Within r2SCAN, Ag<sub>2</sub>AuZn<sub>3</sub> in Fmmm is found to have a CIE L* of 89, an a* value of 3, a colour coordinate b* of 6 and a C* of 7.
Within r2SCAN+U, the Ni–Sb exchange defect in Ni<sub>3</sub>Sb<sub>4</sub>O<sub>6</sub>F<sub>6</sub> in I-43m (charge: 0) is found to have an antisite pair formation energy (nearby sites) of 2.94 eV.
Within r2SCAN, YMgNi2In4 in Amm2 is found to have a distance between the nearest nickel and indium atoms of 2.63 Å, a distance between the nearest magnesium and nickel atoms of 2.76 Å and a distance between the nearest yttrium and nickel atoms of 2.84 Å.
Within r2SCAN+rVV10, a-Si<sub>25.1</sub>P<sub>7.1</sub>O<sub>67.8</sub> (remark: a learned potential made the glass; this method failed its lab check; its conductivities tend to be low) is found to have an Allen-Feldman thermal conductivity at 100 K of 0.443 W m⁻¹ K⁻¹, an Allen-Feldman thermal conductivity at 150 K of 0.615 W m⁻¹ K⁻¹, an Allen-Feldman thermal conductivity at 200 K of 0.736 W m⁻¹ K⁻¹, an Allen-Feldman thermal conductivity at 250 K of 0.824 W m⁻¹ K⁻¹, an Allen-Feldman thermal conductivity at 400 K of 0.982 W m⁻¹ K⁻¹ and an Allen-Feldman thermal conductivity at 500 K of 1.04 W m⁻¹ K⁻¹.
Within PET-OMat-S (machine-learned potential), the (101) surface of CaLaCo<sub>4</sub>As<sub>4</sub> in P4/mmm (3.7 Å thin film) is found to have a surface energy γ of 0.92 J/m².
Pr<sub>3</sub>Sn in Pm-3m was studied in r2SCAN, where its electron occupation of the 5d subshell per praseodymium atom equals 2.3, its Pr 5d-band center vs. E<sub>F</sub> (occupied states) equals -1.23 eV, its electron occupation of the 5s subshell per tin atom equals 1.4, its Sn 5s-band center vs. E<sub>F</sub> (occupied states) equals -7.29 eV, its electron occupation of the 5p subshell per tin atom equals 2.9 and its Sn 5p-band center vs. E<sub>F</sub> (occupied states) equals -2.05 eV.
Within r2SCAN+rVV10, tetragonal HfH<sub>2</sub>(101) with a TaN(10-10) [P-62m] overlayer is found to have a shortest distance across the interface of 1.93 Å.
P-type transport in BaSrBi<sub>2</sub>O<sub>6</sub> in P2<sub>1</sub> was studied in r2SCAN with spin–orbit coupling (remark: The undoped crystal's own electrons and holes change the coefficient by 10 μV/K or more up to 10¹⁸ per cm³ at 600 K and up to 10¹⁹ at 900 K, and the second set's often at heavier doping and lower temperature too. Those values, of which some even have their sign reversed, hang on the gap, and on giving electrons and holes the same relaxation time. r2SCAN usually makes a gap too narrow. HSE06 gives these bands a gap of 1.00 eV), where its Seebeck coefficient at 300 K and a carrier concentration of 1e+18 cm⁻³ equals 645 μV/K, its Seebeck coefficient at 300 K and a carrier concentration of 1e+19 cm⁻³ equals 446 μV/K, its Seebeck coefficient at 300 K and a carrier concentration of 1e+20 cm⁻³ equals 249 μV/K and its Seebeck coefficient at 300 K and a carrier concentration of 1e+21 cm⁻³ equals 78 μV/K.
Ba<sub>3</sub>Cu<sub>4</sub>Zn<sub>2</sub> in C2/m was studied in r2SCAN, where its ρλ along the worst axis equals 38.6 ×10⁻¹⁶ Ω m².
Within r2SCAN+rVV10, Ag2PS5 in Cm is found to have a C46 of 5.1 GPa.
Within PBEsol, with HSE06's band energies, zinc-blende magnesium monosulfide is found to have a relative contribution of acoustic phonons to the resistivity for conduction electrons, to the nearest 5 per cent of 25 %, an electron momentum relaxation time of 37 fs, a mobility of electrons along the most favourable axis, calculated with full matrix elements of 230 cm²/(V s), a thermopower magnitude at an electron density of 10¹⁸ cm⁻³ from the same model of 290 μV/K, a DOS effective mass m*<sub>d</sub> of electrons with HSE06 band energies of 0.28 m_0 and an acoustic-phonon contribution to the hole resistivity, to the nearest 5% of 40 %.
Within r2SCAN+U, CoAlOsO<sub>6</sub> in P-31c is found to have an EFG tensor eigenvalue V<sub>zz</sub> for O of 3.58 ×10²¹ V/m², a quadrupole asymmetry parameter for oxygen of 0.42, an O NQCC (absolute value) of 2.21 MHz and a position of the highest-frequency peak in the oxygen NQR spectrum of 0.643 MHz.
Within r2SCAN, NiPd<sub>3</sub>O<sub>8</sub> in P-3m1 is found to have a G of 41 GPa and a tensile modulus of 100 GPa.
Within MS1, iridium dinitride (IrN<sub>2</sub>) in P2<sub>1</sub>/c (+0.5% strain applied along the [010] axis) is found to have a theoretical direct gap E<sub>g</sub>,dir of 1.089 eV.
Within r2SCAN, Gd<sub>3</sub>Y<sub>13</sub>O<sub>24</sub> in P1 is found to have a G of 65 GPa and a tensile modulus of 169 GPa.
trinickel silicide (Ni<sub>3</sub>Si) in Pm-3m was studied in r2SCAN, where its absorptive part of the interband relative permittivity at 3 eV equals 9.3 and its absorptive part of the interband relative permittivity at 5 eV equals 7.9.
Within PBEsol, K<sub>5</sub>AuIBr<sub>3</sub> in Cm is found to have a one-third of the trace of the high-frequency dielectric tensor of 2.945 and a direction-averaged n(0) of 1.716.
Within LDA (VWN), MgZnHfTiN<sub>4</sub> in P2/m (remark: doubtful: it includes the strain energy of another functional's geometry) is found to have an E<sub>mix</sub> (ref. Mg<sub>2</sub>HfTiN<sub>4</sub> and Zn<sub>2</sub>HfTiN<sub>4</sub>, both P2/m) of -9.102 meV/atom.
Cr<sub>3</sub>RhN in Pm-3m was studied in r2SCAN, where its bulk modulus B equals 161 GPa.
Within r2SCAN, ErPS in Pnma (remark: 4f levels left out) is found to have a convex hull distance ΔE<sub>hull</sub> of 0.0 meV/atom and a mass density of 6.60 g cm⁻³.
Within r2SCAN+U, CaMnSbO<sub>6</sub> in P-31c (evaluated at temperature T = 300 K) is found to have a frequency at which the normalised accumulated lattice thermal conductivity for 100 nm crystallites reaches 50% of 82 cm-1 and a frequency at which the normalised accumulated lattice thermal conductivity for 100 nm crystallites reaches 90% of 168 cm-1.
ScInTe3 in Cmc21 was studied in r2SCAN+rVV10, where its theoretical band-gap energy equals 0.75 eV.
Within r2SCAN, YCu<sub>11</sub>Al in C2/m is found to have an ε<sub>1</sub> at 633 nm of -13 and an ε<sub>2</sub> at 633 nm of 12.
Within SevenNet-0 (machine-learned potential), Sr<sub>2</sub>NiGe in R3m is found to have a Voigt–Reuss–Hill shear modulus of 6.73 GPa, a Hill-averaged Young's modulus of 17.43 GPa, an elastic stiffness coefficient c<sub>11</sub> of 41.04 GPa, an elastic stiffness coefficient c<sub>12</sub> of 13.49 GPa, an elastic stiffness coefficient c<sub>13</sub> of 4.21 GPa and an elastic stiffness coefficient c<sub>33</sub> of 17.02 GPa.
RbLi2BiBrCl5 in P1 was studied in r2SCAN, where its average bond length from Br to its 3 closest atoms equals 2.872 Å.
Within r2SCAN+rVV10, BiScO4 in Cmmm is found to have a bulk modulus B of 171 GPa.
Within r2SCAN+rVV10, AgSeO3 in P2_1/m, No. 11 is found to have a DOS at the Fermi level of 0.35 per eV per atom.
Within r2SCAN, with independent particles, SmNiSb2 in P4/nmm is found to have a k (film, λ = 365 nm) of 2.22 and an optical constant n of the film at a wavelength of 365 nm of 2.22.
Within HSE06, a Zn-on-Si antisite in orthorhombic zinc silicon nitride in Pna2<sub>1</sub> is found to have an emission FWHM at 300 K for electron capture in charge state -1 of 0.51 eV.
Pd<sub>3</sub>Pt<sub>3</sub>Ga<sub>2</sub> in Pmmm was studied in r2SCAN, where its cell volume per atom equals 14.8 Å³/atom.
Within r2SCAN+rVV10, cubic ScRh<sub>3</sub>(100) with a cubic Ta(110) overlayer is found to have a work of separation per unit area of 6.33 J/m², a shortest distance across the interface of 2.52 Å and a junction contact potential of -0.02 eV.
Ni<sub>2</sub>SnBi in Pmmn was studied in r2SCAN, where its C11 equals 171 GPa, its C12 equals 83.7 GPa, its C13 equals 86.8 GPa, its C22 equals 174 GPa, its C23 equals 82.5 GPa and its C33 equals 163 GPa.